Compound & Symmetry & Functional & Remark & Result \\
\hline
L12 FePt$_{3}$ & - & EAM (force field) & not the ground state & cell volume V 55.67 Å³; number of atoms in the cell 4; volume per atom 13.92 Å³ \\
C49 HfSi$_{2}$ & No. 63 & SevenNet-0 (machine-learned potential) & - & conventional cell volume (12 atoms) 196.9 Å³ \\
Eu3Ni13B2 & P6/mmm & DFT-r2SCAN & - & conventional cell volume 232.6 Å³; number of atoms in the cell 18; volume per atom 12.92 Å³ \\
SiCl2 & Pnma & r2SCAN+rVV10 & - & unit-cell volume 325.9 Å³; number of formula units Z 4 \\